Computed values

Fe2Pd8Ag (space group No. 12) was studied in r2SCAN, where its states at the Fermi level per eV per atom of its element (Fe 3d) equals 0.82, its states at the Fermi level per eV per atom of its element (Pd 4d) equals 0.43 and its states at the Fermi level per eV per atom of its element (Ag 4d) equals 0.096.

V2Ni9Cu (space group P4/mmm) was studied in r2SCAN, where its states at the Fermi level per eV per atom of its element (V 3d) equals 0.35, its states at the Fermi level per eV per atom of its element (Ni 3d) equals 0.51 and its states at the Fermi level per eV per atom of its element (Cu 3d) equals 0.31.

WRu5 (space group No. 38) was studied in r2SCAN, where its states at the Fermi level per eV per atom of its element (W 5d) equals 0.68 and its states at the Fermi level per eV per atom of its element (Ru 4d) equals 0.81.

Within r2SCAN, RhPtCu (space group P3m1) is found to have a states at the Fermi level per eV per atom of its element (Rh 4d) of 1.61, a states at the Fermi level per eV per atom of its element (Pt 5d) of 0.68 and a states at the Fermi level per eV per atom of its element (Cu 3d) of 0.23.

Y3S4 (space group No. 139) was studied in r2SCAN, where its states at the Fermi level per eV per atom of its element (Y 4d) equals 0.46 and its states at the Fermi level per eV per atom of its element (S 3p) equals 0.043.

CaPdAl3 (space group No. 107) was studied in r2SCAN, where its states at the Fermi level per eV per atom of its element (Ca 3d) equals 0.36, its states at the Fermi level per eV per atom of its element (Pd 4d) equals 0.17 and its states at the Fermi level per eV per atom of its element (Al 3p) equals 0.38.

Within r2SCAN, Cu2InSe2S (space group No. 9) is found to have a states at the Fermi level per eV per atom of its element (Cu 3d) of 0.60, a states at the Fermi level per eV per atom of its element (In 5s) of 0.012, a states at the Fermi level per eV per atom of its element (In 5p) of 0.045, a states at the Fermi level per eV per atom of its element (Se 4p) of 0.51 and a states at the Fermi level per eV per atom of its element (S 3p) of 0.52.

Within r2SCAN, Nb4MoRu (space group No. 123) is found to have a states at the Fermi level per eV per atom of its element (Nb 4d) of 0.41, a states at the Fermi level per eV per atom of its element (Mo 4d) of 0.32 and a states at the Fermi level per eV per atom of its element (Ru 4d) of 0.43.

Within r2SCAN, La6CoNiIn2 (space group No. 2) is found to have a states at the Fermi level per eV per atom of its element (La 5d) of 0.71, a states at the Fermi level per eV per atom of its element (La 4f) of 0.11, a states at the Fermi level per eV per atom of its element (Co 3d) of 0.29, a states at the Fermi level per eV per atom of its element (Ni 3d) of 0.14, a states at the Fermi level per eV per atom of its element (In 5s) of 0.010 and a states at the Fermi level per eV per atom of its element (In 5p) of 0.88.

Within r2SCAN+rVV10, Ba2YSb2 (space group No. 72) is found to have a states at the Fermi level per eV per atom of its element (Ba 5d) of 0.50, a states at the Fermi level per eV per atom of its element (Y 4d) of 0.72, a states at the Fermi level per eV per atom of its element (Sb 5s) of 0.006 and a states at the Fermi level per eV per atom of its element (Sb 5p) of 0.051.

Within r2SCAN, Sc5Ni2Sb (space group No. 140) is found to have a states at the Fermi level per eV per atom of its element (Sc 3d) of 0.92, a states at the Fermi level per eV per atom of its element (Ni 3d) of 0.27, a states at the Fermi level per eV per atom of its element (Sb 5s) of 0.014 and a states at the Fermi level per eV per atom of its element (Sb 5p) of 0.12.

Within r2SCAN+rVV10, Tl2SnTeSe (space group P21/m) is found to have a states at the Fermi level per eV per atom of its element (Se 4p) of 0.020.

MoNiAs2 (space group No. 194) was studied in r2SCAN, where its states at the Fermi level per eV per atom of its element (Mo 4d) equals 0.53, its states at the Fermi level per eV per atom of its element (Ni 3d) equals 0.38, its states at the Fermi level per eV per atom of its element (As 4s) equals 0.033 and its states at the Fermi level per eV per atom of its element (As 4p) equals 0.14.

Within r2SCAN, GdMgAg2 (space group No. 225) is found to have a states at the Fermi level per eV per atom of its element (Gd 5d) of 1.59, a states at the Fermi level per eV per atom of its element (Gd 4f) of 0.040 and a states at the Fermi level per eV per atom of its element (Ag 4d) of 0.061.

Ti3NbIn2C2 (space group P3m1) was studied in r2SCAN, where its states at the Fermi level per eV per atom of its element (Ti 3d) equals 0.46, its states at the Fermi level per eV per atom of its element (Nb 4d) equals 0.62, its states at the Fermi level per eV per atom of its element (In 5s) equals 0.017, its states at the Fermi level per eV per atom of its element (In 5p) equals 0.087 and its states at the Fermi level per eV per atom of its element (C 2p) equals 0.019.

PtAg4 (space group No. 166) was studied in r2SCAN, where its states at the Fermi level per eV per atom of its element (Pt 5d) equals 0.58 and its states at the Fermi level per eV per atom of its element (Ag 4d) equals 0.040.

VRuAu (space group No. 129) was studied in r2SCAN, where its states at the Fermi level per eV per atom of its element (V 3d) equals 0.48, its states at the Fermi level per eV per atom of its element (Ru 4d) equals 0.55 and its states at the Fermi level per eV per atom of its element (Au 5d) equals 0.11.

La2Pt4AgSn3 (space group No. 115) was studied in r2SCAN, where its states at the Fermi level per eV per atom of its element (La 5d) equals 0.74, its states at the Fermi level per eV per atom of its element (La 4f) equals 0.088, its states at the Fermi level per eV per atom of its element (Pt 5d) equals 0.30, its states at the Fermi level per eV per atom of its element (Ag 4d) equals 0.075, its states at the Fermi level per eV per atom of its element (Sn 5s) equals 0.036 and its states at the Fermi level per eV per atom of its element (Sn 5p) equals 0.51.

CeNiGa (space group No. 62) was studied in r2SCAN, where its states at the Fermi level per eV per atom of its element (Ce 5d) equals 0.52, its states at the Fermi level per eV per atom of its element (Ce 4f) equals 2.02, its states at the Fermi level per eV per atom of its element (Ni 3d) equals 0.44, its states at the Fermi level per eV per atom of its element (Ga 4s) equals 0.020 and its states at the Fermi level per eV per atom of its element (Ga 4p) equals 0.42.

Within r2SCAN+rVV10, AgTaTe4 (space group P-1) is found to have a states at the Fermi level per eV per atom of its element (Ag 4d) of 0.054, a states at the Fermi level per eV per atom of its element (Ta 5d) of 0.16, a states at the Fermi level per eV per atom of its element (Te 5s) of 0.009 and a states at the Fermi level per eV per atom of its element (Te 5p) of 0.21.

NbPdBi (space group No. 139) was studied in r2SCAN, where its states at the Fermi level per eV per atom of its element (Nb 4d) equals 1.23, its states at the Fermi level per eV per atom of its element (Pd 4d) equals 0.46, its states at the Fermi level per eV per atom of its element (Bi 6s) equals 0.037 and its states at the Fermi level per eV per atom of its element (Bi 6p) equals 0.41.

Within r2SCAN, La2TaPt4Ge3 (space group No. 115) is found to have a states at the Fermi level per eV per atom of its element (La 5d) of 0.82, a states at the Fermi level per eV per atom of its element (La 4f) of 0.13, a states at the Fermi level per eV per atom of its element (Ta 5d) of 1.03, a states at the Fermi level per eV per atom of its element (Pt 5d) of 0.39, a states at the Fermi level per eV per atom of its element (Ge 4s) of 0.059 and a states at the Fermi level per eV per atom of its element (Ge 4p) of 0.48.

Within r2SCAN, SrMg6Ag6 (space group No. 71) is found to have a states at the Fermi level per eV per atom of its element (Sr 4d) of 1.09 and a states at the Fermi level per eV per atom of its element (Ag 4d) of 0.040.

UFeGa5 (space group P4/mmm) was studied in r2SCAN, where its states at the Fermi level per eV per atom of its element (U 6d) equals 0.25, its states at the Fermi level per eV per atom of its element (U 5f) equals 0.92, its states at the Fermi level per eV per atom of its element (Fe 3d) equals 0.98, its states at the Fermi level per eV per atom of its element (Ga 4s) equals 0.025 and its states at the Fermi level per eV per atom of its element (Ga 4p) equals 0.17.

LaCoC (space group No. 14) was studied in r2SCAN, where its states at the Fermi level per eV per atom of its element (La 5d) equals 0.19, its states at the Fermi level per eV per atom of its element (La 4f) equals 0.030, its states at the Fermi level per eV per atom of its element (Co 3d) equals 0.26 and its states at the Fermi level per eV per atom of its element (C 2p) equals 0.067.

Within r2SCAN, AmPd2Au3 (space group P6/mmm) is found to have a states at the Fermi level per eV per atom of its element (Am 6d) of 0.22, a states at the Fermi level per eV per atom of its element (Am 5f) of 2.50, a states at the Fermi level per eV per atom of its element (Pd 4d) of 0.23 and a states at the Fermi level per eV per atom of its element (Au 5d) of 0.070.

Within r2SCAN, PtCu3Zn4 (space group No. 51) is found to have a states at the Fermi level per eV per atom of its element (Pt 5d) of 0.24, a states at the Fermi level per eV per atom of its element (Cu 3d) of 0.083 and a states at the Fermi level per eV per atom of its element (Zn 3d) of 0.008.

CaLa2PdIn3Ge2 (space group No. 38) was studied in r2SCAN, where its states at the Fermi level per eV per atom of its element (Ge 4s) equals 0.052 and its states at the Fermi level per eV per atom of its element (Ge 4p) equals 0.13.

Ta4AlC3 (space group No. 194) was studied in r2SCAN, where its states at the Fermi level per eV per atom of its element (Ta 5d) equals 0.38, its states at the Fermi level per eV per atom of its element (Al 3p) equals 0.059 and its states at the Fermi level per eV per atom of its element (C 2p) equals 0.087.

RhPd6Pt (space group No. 123) was studied in r2SCAN, where its states at the Fermi level per eV per atom of its element (Rh 4d) equals 1.53, its states at the Fermi level per eV per atom of its element (Pd 4d) equals 1.09 and its states at the Fermi level per eV per atom of its element (Pt 5d) equals 1.28.

ScIn4 (space group No. 87) was studied in r2SCAN, where its states at the Fermi level per eV per atom of its element (Sc 3d) equals 1.47, its states at the Fermi level per eV per atom of its element (In 5s) equals 0.12 and its states at the Fermi level per eV per atom of its element (In 5p) equals 0.38.

La4Sb2AsN2 (space group No. 12) was studied in r2SCAN+rVV10, where its states at the Fermi level per eV per atom of its element (La 5d) equals 0.097, its states at the Fermi level per eV per atom of its element (La 4f) equals 0.059, its states at the Fermi level per eV per atom of its element (Sb 5s) equals 0.007, its states at the Fermi level per eV per atom of its element (Sb 5p) equals 0.75, its states at the Fermi level per eV per atom of its element (As 4s) equals 0.001 and its states at the Fermi level per eV per atom of its element (As 4p) equals 0.42.